1. Pd-In compound Pd₃In [Pm3̄m], (110) facet, top layer PdIn, then 2 Pd: DFT-r2SCAN workfunction 4.4 eV
2. Rb₄Ac₃BiS₈ (rubidium actinium bismuth sulfide) [R3̄m]: r²SCAN+rVV10 shortest Bi–S bond length 2.90 Å, shortest Ac–S bond length 2.98 Å, shortest Rb–S bond length 3.35 Å
3. Zr₃C₂ (zirconium carbide) [P3̄m1], +0.75% equibiaxial strain in (112̄0): DFT-r2SCAN (remark: without LO-TO splitting) highest-frequency Γ mode without LO–TO splitting 559 cm⁻¹
4. CeIrAl₄Si₂ (cerium iridium aluminum silicide) [P4/mmm]: DFT-r2SCAN d_NN(Si–Si) 2.29 Å, shortest Ir–Al bond length 2.51 Å, shortest Ce–Si bond length 3.21 Å
5. La₂TeS₂ [P3̄m1]: r²SCAN and r²SCAN+rVV10 frequency of the highest polar LO mode 300 cm⁻¹
6. AcAgCl4 [C2/m]: r²SCAN+rVV10 atomic volume 27 Å³/atom
7. CaAlSiN₃ [P2₁]: DFT-PBEsol (remark: without LO-TO splitting) highest-frequency Γ mode without LO–TO splitting 893 cm⁻¹
8. TbRhO3 [Pnma], (110) surface: r²SCAN+U E_surf 2.0 J/m2
9. Tl2WBr6 [I4/m]: DFT-HSE06 theoretical bandgap 1.1 eV
10. ecandrewsite (ZnTiO₃), Zn on the Ti site (Zn_Ti): r²SCAN with HSE06 band edges number of unpaired electrons in the 0 charge state 2, number of unpaired electrons in the -1 charge state 1, number of unpaired electrons in the -2 charge state 0.00
11. Hf-Zr-Ir-In compound HfZr₂Ir₂In₃ [Amm2]: DFT-r2SCAN shear modulus 61.5 GPa, E-modulus 161 GPa, Poisson's ratio 0.31, density 11.3 g/cc, K 137 GPa, universal anisotropy factor A_U 0.42
12. gamma-TiAl [P4/mmm], uniaxially strained by -2% along [001]: DFT-PBEsol lowest Γ-point phonon frequency excluding acoustic modes (imaginary reported as negative) 281.2 cm⁻¹
13. Mg2YAs2 [P-3m1]: SOGGA (remark: without LO-TO splitting) highest-frequency Γ mode without LO–TO splitting 289 cm⁻¹
14. Mn3TiS6 [R3]: DFT-r2SCAN shear modulus 32.9 GPa, E-modulus 87.3 GPa, Poisson's ratio 0.33, density 3.67 g/cc, K 84.4 GPa, universal anisotropy factor A_U 0.06
15. LiGa3SnP4 [R3m]: r²SCAN+rVV10 lattice thermal conductivity along the a axis at room temperature from the Boltzmann transport equation with r2SCAN 21.89 W m-1 K-1, phonon thermal conductivity along b at room temperature from r²SCAN Boltzmann transport calculations 21.89 W m-1 K-1, phonon thermal conductivity along the c axis at room temperature from r2SCAN Boltzmann transport calculations 4.13 W m-1 K-1, r2SCAN BTE mean free path Λ_50 at 50% thermal conductivity accumulation at room temperature 121.0 nm, isotopically pure average lattice thermal conductivity at room temperature (r2SCAN, BTE) 17.02 W m-1 K-1, relative weight of four-phonon processes in the scattering of heat-conducting phonons at room temperature (r2SCAN Boltzmann transport) 9.4 %
16. CsP₄N₇ [Pnma]: DFT-r2SCAN E_f -0.6 eV/atom